First-principles data

| compound | symmetry | method | K-site Vzz [×10²¹ V/m²] | K-site field-gradient asymmetry parameter | magnitude of the K quadrupole coupling constant [MHz] | highest ν_NQR(K) [MHz] | Mg-site Vzz [×10²¹ V/m²] | Mg-site field-gradient asymmetry parameter |
|---|---|---|---|---|---|---|---|---|
| K2MgZnF6 | P4/mmm | r2SCAN meta-GGA | 0.10 | 0.88 | 0.146 | 0.082 | 0.169 | 0.00 |